The (21-34) surface of ZrNb3O6 (R-3) (ending in Zr0.5Nb0.5O2 (out of ZrNb3O6) over Zr0.5Nb2.5O4 (out of ZrNb3O6) and ZrNb3O6) was studied in r²SCAN, where its calculated electronic band gap of the surface equals 1.22 eV.
Within r²SCAN, Mg2Zr3TiC2 (P3m1) is found to have a ΔEf of -0.5 eV per atom.
Within HSE, IrRhZnAl (F-43m) is found to have a calculated Eg of 0.0 eV.
A Cu interstitial (Cu_i) in ilmenite-type CuVO3 (R-3) was studied in r2SCAN with HSE06 band edges, where its PL FWHM (300 K, hole capture, initial charge 0) equals 0.27 eV.